PuIn3 in Pm-3m / r2SCAN+SOC (remark: not the ground state) / magnitude of the largest atomic orbital magnetic moment 1.756 μB